Within r²SCAN+rVV10, C3H10N2TeZn (Pbcm, orthorhombic) is found to have a heat of formation of -0.26 eV atom⁻¹.
ordered Hf0.5Ti0.5IrZnGa (P-4m2, tetragonal) was studied in DFT-PBEsol, where its heat of formation equals -0.52 eV atom⁻¹.
MgNbIrZn intermetallic (F-43m, cubic) was studied in DFT (r2SCAN), where its heat of formation equals -0.38 eV atom⁻¹.
Within DFT (r2SCAN), PbBi2Ta2O9 (Cmcm) is found to have a heat of formation of -2.26 eV atom⁻¹.
Within TM, Cs2TaOBr5 (I4mm) is found to have a heat of formation of -1.82 eV atom⁻¹.
Within DFT (r2SCAN), PtIn4 (P4/mmm) is found to have a heat of formation of -0.33 eV atom⁻¹.
bismuth copper manganese oxide (Bi2CuMnO6) (C2, monoclinic) was studied in r²SCAN+U, where its heat of formation equals -1.37 eV atom⁻¹.
Ta5Ge3 (I4/mcm) was studied in revPBE+D3, where its heat of formation equals -0.48 eV atom⁻¹.
Within DFT (r2SCAN), a chemically disordered alloy of Ir0.25Rh0.75Ge (Pnma, orthorhombic) is found to have a heat of formation of -0.51 eV atom⁻¹.
Within MS-PBEl, Hf4N (Pm-3m) is found to have a heat of formation of -0.68 eV atom⁻¹.
Within DFT-PBEsol, MnZn6CoN2 (I4/mmm) (remark: doubtful) is found to have a heat of formation of 0.20 eV atom⁻¹.
A15 niobium-germanium (Pm-3n, cubic) was studied in vdW-DF3-opt2, where its heat of formation equals -0.29 eV atom⁻¹.
Nb2Ni4Zn3 intermetallic (P-3m1, trigonal) was studied in DFT (r2SCAN), where its heat of formation equals -0.18 eV atom⁻¹.
Within DFT (r2SCAN), Ca2MgPd2 intermetallic (Immm, orthorhombic) is found to have a heat of formation of -0.66 eV atom⁻¹.
YPtAl11 (C2/m) was studied in DFT (r2SCAN), where its heat of formation equals -0.28 eV atom⁻¹.
sodium lead fluoride (NaPb2F5) (I4/mmm, tetragonal) was studied in DFT (LDA) (remark: doubtful: it includes the strain energy of another functional's geometry), where its heat of formation equals -2.45 eV atom⁻¹.
Within r²SCAN+rVV10, ordered AlAs0.75Sb0.25 (Pmm2, orthorhombic) is found to have a heat of formation of -0.49 eV atom⁻¹.
Ti8MnPd3 (P4/mmm) was studied in DFT (r2SCAN), where its heat of formation equals -0.34 eV atom⁻¹.
YInS3 (P21/m) was studied in DFT (r2SCAN), where its heat of formation equals -1.53 eV atom⁻¹.
ZrV2Mn intermetallic (P4/mmm, tetragonal) was studied in DFT (LDA) (remark: doubtful: it includes the strain energy of another functional's geometry), where its heat of formation equals 0.02 eV atom⁻¹.
scandium gold oxide (Sc3AuO6) (P-1, triclinic) was studied in DFT-PBEsol, where its heat of formation equals -2.75 eV atom⁻¹.
Within LAK, tetragonal zircon BiVO4 (I41/amd) is found to have a heat of formation of -2.21 eV atom⁻¹.
Within r²SCAN+rVV10, Cu3PdSbSe5 (P212121) is found to have a heat of formation of -0.18 eV atom⁻¹.
strontium cadmium oxide (SrCdO2) (P4/mmm, tetragonal) was studied in RPA@r²SCAN, where its heat of formation equals -2.10 eV atom⁻¹.